Computed values

Compound	Space group	Case	Functional	Remark	Result	measured
monoclinic CuMg2Ge	P21/m	-	r2SCAN meta-GGA	-	nearest-neighbour Cu–Ge distance 2.50 Å; nearest-neighbour Mg–Cu distance 2.71 Å	-
amorphous silicon-tellurium (26 at.% Si and 74 at.% Te)	-	-	r²SCAN+rVV10	a learned potential made the glass	mass density 4.71 g/cm^3	-
ammineite (CuN2H6Cl2)	-	-	r²SCAN+rVV10	-	E_hull 30 meV/atom; cohesive energy 3.37 eV per atom; ρ 2.43 g/cm^3	CuN2H6Cl2 (phase not stated): density = 2.32 g/cm³ (298 K)
monoclinic CdBiSe2I	C2/m	-	r²SCAN+rVV10 shifted to the HSE06 gap	-	zero-frequency electronic refractive index 3.10; optical dielectric constant 9.59; optical constant n at 589 nm 3.66; optical birefringence (λ → ∞) 0.305; birefringence value (Δn) at λ = 589 nm 0.525; direct absorption onset at α = 1 μm⁻¹ 2.27 eV	-
Y4AlS3	Pm-3m	-	r2SCAN meta-GGA	-	V/N 22.6 Å^3/atom	-
triclinic Lu2CuS2O14Te2	P-1	at 300 K	r2SCAN meta-GGA	-	median mean free path of heat carriers 24 nm; median speed of heat-carrying phonons 2.2 km/s; median lifetime of heat-carrying phonons 9.8 ps	-
monoclinic Ga2In2Ag5	C2/m	-	r2SCAN meta-GGA	metallic, and in good metals electrons carry most of the heat	K/μ 5.64; vl 3.21 km/s; transverse sound velocity 1.21 km/s; Debye sound velocity vD 1.38 km/s; Debye temperature (ΘD) 153 K; κ_min 0.44 W m-1 K-1	-
rhombohedral CoNb	R-3m	-	MS-PBEl	-	N(E) within ~0.2 eV of EF 0.860 states/eV per atom; average band velocity magnitude at EF 4.429 10⁵ m/s; spin polarisation near the Fermi level -7.85 %; largest atomic spin magnetic moment 1.598 μB	-
zinc-blende SiGe	F-43m	C_Si–Ga_Si, an ordered alloy	HSE06 hybrid DFT	C_Si–Ga_Si(-1) can rearrange into a lower defect; shallow levels aren't counted	equilibrium charge state over the whole gap -1 e	-
NaMnCl3	R-3	-	r²SCAN+U	-	shear modulus μ 13.1 GPa; tensile modulus 34.5 GPa; Poisson's ratio 0.32; ρ 2.61 g/cm^3; bulk modulus 31.0 GPa; A^U 0.20	density = 2.62 g/cm³ (ilmenite type, 293 K, immersion in toluene)
Er3CuGeS7	P63	at 600 K	r2SCAN meta-GGA	-	κ_lat 0.99 W m-1 K-1; lattice thermal conductivity without isotope scattering 1.0 W m-1 K-1; lattice thermal conductivity κL for 100 nm grains 0.84 W m-1 K-1; lattice component of thermal diffusivity 0.49 mm²/s; heat capacity at constant volume (Cv) 2.02 MJ/(m³ K); anharmonic phonon linewidth as a percentage of phonon frequency (weighted by heat capacity) 5.8	-
tetragonal CuPtPd	I4mm	-	r2SCAN meta-GGA	-	shear modulus μ 59.4 GPa; tensile modulus 162 GPa; Poisson's ratio 0.37; ρ 14.5 g/cm^3; bulk modulus 204 GPa; A^U 1.4	-
rhombohedral Zn2Ni7La3	R-3m	-	r2SCAN meta-GGA	-	Re εr at 633 nm wavelength -4.1; dielectric loss factor ε″ at 633 nm wavelength 21	-
orthorhombic Al2InB2N5	Imm2	+3% uniaxial strain along [001]	HSE06 hybrid DFT	-	calculated bandgap 3.15 eV	-
tetragonal TiMg4Sc5	P4/mmm	-	r2SCAN meta-GGA	-	bulk modulus B0 54 GPa	-
trigonal Os2SrBa3O9	P-3m1	-	HSE06 hybrid DFT	-	calculated bandgap 2.43 eV	-
ScCuSn	P63mc	on the lattice of ScPtSn	HSE06 hybrid DFT	-	N(E) within ~0.2 eV of EF 0.130 states/eV per atom	-
ThGeTe	I4/mmm	-	r²SCAN+rVV10	metallic, and in good metals electrons carry most of the heat	K/μ 1.68; vl 4.09 km/s; transverse sound velocity 2.36 km/s; Debye sound velocity vD 2.62 km/s; Debye temperature (ΘD) 259 K; κ_min 0.54 W m-1 K-1	-
tetragonal InRh2Nb2Sb	I-42d	-	r2SCAN meta-GGA	-	ab-plane effective electron mass 0.27 m_e; electron effective mass along the c axis 0.55 m_e	-
PbGe4C	P3m1	-	PET-MAD-S 1.6 (machine-learned potential)	-	second-order elastic constant C44 4.71 GPa; Poisson's ratio (Voigt–Reuss–Hill average) 0.343	-
hexagonal IrLu	P63/mmc	-1.2% uniaxial strain along [0001]	N12	-	calculated bandgap 0.00 eV	-
FeCoB	Fmmm	(131) surface	r2SCAN meta-GGA	-	surface energy σ 2.64 J/m^2	-
tetragonal CaSrSi2P4	I-4	-	r²SCAN shifted to the HSE06 gap	-	zero-frequency electronic refractive index 2.90; optical dielectric constant 8.41; optical constant n at 589 nm 3.22; optical birefringence (λ → ∞) 0.216; birefringence value (Δn) at λ = 589 nm 0.245; direct absorption onset at α = 1 μm⁻¹ 2.79 eV	-
BaMg2As2	Fddd	-	r²SCAN+rVV10	-	me* (DOS) 0.40 m_e; electron effective density of states (Nc) at 300 K 6.2e+18 cm^-3; energy separation to the next conduction band 0.75 eV; effective mass of holes 0.58 m_e; mh* (DOS) 1.3 m_e; VB effective density of states at 300 K 3.6e+19 cm^-3	-